Simulation summary

formula & space group & case & functional & ω$_{log}$ (r2SCAN, with any SOC correction) [meV] & clean-limit London penetration depth [nm] & clean-limit coherence length (r2SCAN, with any SOC correction) [nm] & relative width of the superconducting gap distribution on the Fermi surface in r2SCAN, with any spin-orbit coupling correction [%] & r2SCAN λ⟨ω²⟩ with spin-orbit correction where applied [meV²] \\
\hline
Ti3ON & Imm2 & spin-orbit: if heavy & r²SCAN & 23.4 & 69 & 41 & 54 & 749 \\